First-principles data

compound; space group; theory; result
AgTeO3; P2_1/c, monoclinic; r²SCAN; "electron density-of-states effective mass 4.1 mₑ; effective density of states in the conduction band at 300 K 2.1e+20 cm⁻³; spacing of the two lowest CBs 0.00 eV; m_h 5.5 mₑ; valence-band density-of-states effective mass 9.3 mₑ; effective density of states in the valence band at 300 K 7.1e+20 cm⁻³"
SrCrF4; I4/mcm, tetragonal; r²SCAN+U; B_0 72 GPa